{"compound": "CaZn2AlSi", "space_group": "I-4m2", "method": "r2SCAN meta-GGA", "resistivity times mean free path along worst axis [×10⁻¹⁶ Ω m²]": 127}
{"compound": "YPtAg2", "space_group": "I4/mmm", "method": "r2SCAN meta-GGA", "resistivity times mean free path along worst axis [×10⁻¹⁶ Ω m²]": 18.1}
{"compound": "tetragonal titanium beryllide", "method": "r2SCAN meta-GGA", "resistivity times mean free path along worst axis [×10⁻¹⁶ Ω m²]": 16.8}
{"compound": "LaTiSb2", "space_group": "P4/nmm", "method": "r2SCAN+rVV10", "resistivity times mean free path along worst axis [×10⁻¹⁶ Ω m²]": 292}
{"compound": "V4Ni2Rh3", "space_group": "C2/m", "method": "r2SCAN meta-GGA", "resistivity times mean free path along worst axis [×10⁻¹⁶ Ω m²]": 21.4}
{"compound": "CuNi2Co3S8", "space_group": "R3m", "method": "r2SCAN meta-GGA", "resistivity times mean free path along worst axis [×10⁻¹⁶ Ω m²]": 33.7}
{"compound": "Cu2SnTe3", "space_group": "Imm2", "method": "r2SCAN+rVV10", "resistivity times mean free path along worst axis [×10⁻¹⁶ Ω m²]": 392}
{"compound": "MgCoZn11", "space_group": "C2/m", "method": "r2SCAN meta-GGA", "resistivity times mean free path along worst axis [×10⁻¹⁶ Ω m²]": 21.1}
{"compound": "Ti2Pt9Sn", "space_group": "P4/mmm", "method": "r2SCAN meta-GGA", "resistivity times mean free path along worst axis [×10⁻¹⁶ Ω m²]": 52.8}
{"compound": "Ti6Mn5Au", "space_group": "Immm", "method": "r2SCAN meta-GGA", "resistivity times mean free path along worst axis [×10⁻¹⁶ Ω m²]": 11.6, "spin polarisation of current [%]": 57}
{"compound": "V5B2P", "space_group": "I4/mcm", "method": "r2SCAN meta-GGA", "resistivity times mean free path along worst axis [×10⁻¹⁶ Ω m²]": 24.3}
{"compound": "Pd12Cu6Al", "space_group": "R-3", "method": "r2SCAN meta-GGA", "resistivity times mean free path along worst axis [×10⁻¹⁶ Ω m²]": 21.6}
{"compound": "Mg2NiPd", "space_group": "P4/mmm", "method": "r2SCAN meta-GGA", "resistivity times mean free path along worst axis [×10⁻¹⁶ Ω m²]": 15.9}
{"compound": "HfMnP", "space_group": "Pnma", "method": "r2SCAN meta-GGA", "resistivity times mean free path along worst axis [×10⁻¹⁶ Ω m²]": 60.6, "spin polarisation of current [%]": -35}
{"compound": "Ca5In2Ga2", "space_group": "Cmce", "method": "r2SCAN meta-GGA", "resistivity times mean free path along worst axis [×10⁻¹⁶ Ω m²]": 40.3}
{"compound": "Ca2Ni3Sn2", "space_group": "Pmma", "method": "r2SCAN meta-GGA", "resistivity times mean free path along worst axis [×10⁻¹⁶ Ω m²]": 70.7}